Calculated properties

formula & symmetry & case & method & remark & result \\
\hline
V$_2$Co$_2$Rh & P4/mbm & - & DFT (r2SCAN) & - & plasma frequency 3.20 eV; rms Fermi velocity 2.72 ×10⁵ m/s; resistivity times mean free path 14.2 ×10⁻¹⁶ Ω m²; lowest plasma frequency 2.53 eV; highest plasma frequency 4.22 eV; resistivity times mean free path along best axis 8.88 ×10⁻¹⁶ Ω m² \\
C$_{10}$H$_{10}$Cl$_2$CoN$_2$O$_2$ & C2/c & - & r2SCAN+rVV10 & - & field gradient Vzz (Cl) 8.61 ×10²¹ V/m²; field gradient's asymmetry (Cl) 0.11; quadrupole coupling size (Cl) 17.0 MHz; highest NQR line (Cl) 8.52 MHz \\
PdZr2S4 & Fd-3m & - & DFT (r2SCAN) & - & mean Bader basin volume (Pd) 21.0 Å³; mean Bader basin volume (Zr) 12.8 Å³; mean Bader basin volume (S) 25.0 Å³ \\
FrAgF$_6$ & R$\bar{3}$m & - & DFT (r2SCAN) & - & energy above hull 0.0 meV/atom; density 4.87 g/cm³; formation energy with spin-orbit coupling -1.515 eV/atom \\
Y$_3$WO$_6$(BO$_3$) & P6$_3$ & - & DFT (r2SCAN) & - & largest longitudinal e 0.67 C/m²; largest longitudinal d 4.7 pC/N; largest shear d 11.0 pC/N; size of hydrostatic d 2.2 pC/N; largest longitudinal g 33.2 mV m/N; largest thickness coupling k2 1.6 % \\
CSe$_2$ (carbon diselenide) & Cmce & P = 6 GPa & PET-OMAD-S+D3(BJ) (machine-learned potential) & doubtful: it relaxed to a cell whose proportions differ from the given one's by over 8%; without LO-TO splitting & top optical phonon 1254 cm⁻¹ \\
V4Ru5Cu & P4/mmm & - & r2SCAN+SOC & - & magnetic anisotropy constant -0.0076 MJ/m³; magnetic anisotropy energy -0.0032 meV per magnetic atom; spin magnetisation 0.10 T \\
Sn4GeTe4Se & R3m & - & hybrid DFT (HSE06) & - & computed least direct gap 0.59 eV \\